Computed values

compound & symmetry & method & states at the Fermi level [per eV per atom] \\
\hline
hexagonal HfMnB$_4$ & P6/mmm & r²SCAN & 0.12 \\
tetragonal PaUAs$_4$ & P4mm & r²SCAN & 0.46 \\
orthorhombic Nb$_2$Rh$_5$Ga & Pbam & r²SCAN & 0.18 \\
Mg3Ni4Al & P4/mmm & r²SCAN & 0.39 \\